Crystal, Space group, Theory, Elastic constant (C44) [GPa], Elastic constant (C55) [GPa], Elastic constant (C66) [GPa]
Nb3Ta2W, Cmmm, r2SCAN, 39.4, 37.7, 64.4